DFT results

* GaNiPd₂ (#123): WC cell volume V 53.56 Å³, number of formula units Z 1, volume per atom 13.39 Å³
* CsGeIO6 (P312): r²SCAN unit-cell volume 151.5 Å³, number of atoms in the cell 9
* Mn₃Ge (#194): GGA-PBE unit cell volume (8 atoms) 96.33 Å³, volume per atom 12.04 Å³
* SnLa₃N (#166): r²SCAN cell volume (hexagonal axes, Z = 9) 1210 Å³
* SnGe₈S₁₂ (#149): r²SCAN unit cell volume (Z = 1) 567.2 Å³
* PtRh₂ (#71): MACE-MPA-0 (machine-learned potential) cell volume (Z = 2) 87.48 Å³, volume per atom 14.58 Å³
* Nb₁₁Ti (#71): r²SCAN unit cell volume 429.7 Å³, number of atoms in the cell 24
* ZrBaO₃ (#74): GGA-PBE unit cell volume (Z = 4) 301.8 Å³
* SnK₃Rb₃I₈ (#166): r²SCAN+rVV10 conventional cell volume (hexagonal axes, Z = 3) 2147 Å³
* CaLaPd2P2 (C2/m): r²SCAN cell volume 245.5 Å³, number of atoms in the cell 12, volume per atom 20.46 Å³
* Ra2SrPtO6 (Fm-3m): r²SCAN unit cell volume 647.8 Å³, number of atoms in the cell 40
* sulvanite-type Cu3TaS4 (P-43m): PET-MAD-S 1.6 (machine-learned potential) unit-cell volume 166.0 Å³, number of formula units Z 1
* CrP₄ (#15): revTPSS unit cell volume (20 atoms) 291.8 Å³
* AlCuCoTi (#47): MACE-MPA-0 (machine-learned potential) volume of the conventional unit cell 52.01 Å³, number of atoms in the cell 4
* FePd8Cu2 (C2/m): r²SCAN volume of the unit cell (Z = 2) 311.8 Å³, volume per atom 14.17 Å³
* RbCsH₂ (#160): MACE-MPA-0 (machine-learned potential) cell volume V (hexagonal axes) 348.5 Å³, number of formula units Z 3